Calculated properties

When Cd1 Hg2 Te3 (Imm2) (keeping the Hg2ZnTe3 lattice) is calculated with HSE06, the theoretical E_gap is 0.63 eV.
When P2 Se3 Sn1 Y6 (C2/m) is calculated with r2SCAN, the theoretical E_gap is 0.00 eV.
When Cr1 Cs1 Te2 (R3m) (at a pressure of 1 GPa) is calculated with PBEsol+DMFT, the theoretical E_gap is 0.77 eV.
When Ca1 Pb3 Se4 (Cmmm) is calculated with G0W0 with spin-orbit coupling, the theoretical E_gap is 0.57 eV.
When As1 Cd4 P2 Rb1 (R-3m) (+1% biaxial strain parallel to (0001)) is calculated with PBEsol, the theoretical E_gap is 0.00 eV.
When HgB2GeO6 (R-3) is calculated with HSE06, the theoretical E_gap is 3.91 eV.
We ran HSE06 on PaCl4 (I41/amd) and found that its theoretical E_gap is 3.04 eV.
We ran HSE06 on C8H10N8O2 (P21/c) and found that its theoretical E_gap is 3.87 eV.
When a (010)-oriented surface of Al1 La2 Si1 (Amm2) (film thickness 9.0 Å) is calculated with r2SCAN+SOC, the theoretical E_gap is 0.00 eV.
We ran r2SCAN on N1 Sc2 Ta2 (C2/m) and found that its theoretical E_gap is 0.00 eV.
When RhAl3 (Pmmn) is calculated with HSE06, the theoretical E_gap is 0.00 eV.
When Ag1 Ba1 S2 Sc1 Se1 (Cmcm) is calculated with HSE06, the theoretical E_gap is 1.96 eV.